Calculated properties

r2SCAN meta-GGA predicts that Ba2OsN4 (space group P21/m, monoclinic) has an electron occupation of the 5p subshell per barium atom of 6.0, an occupied Ba 5p band centre relative to the VBM of -11.41 eV, an electron occupation of the 5d subshell per osmium atom of 5.1, an occupied Os 5d band centre relative to the VBM of -4.55 eV, an electron occupation of the 2p subshell per nitrogen atom of 4.2 and an occupied N 2p band centre relative to the VBM of -1.83 eV.